Computed values

Formula; Symmetry; Functional; Result
SrCdBiSb; Pnma; r2SCAN; "unit cell volume (Z = 4) 499.4 Å³; volume per atom 31.21 Å³"
Hf2Zr2CN3; Cmmm; PBE; "unit cell volume 194.1 Å³; number of atoms in the cell 16"